Calculated properties

r²SCAN+rVV10 run on Hg2InF8 (C2/m) finished: nearest neighbours (In–F) = 2.06 Å, nearest neighbours (Hg–F) = 2.12 Å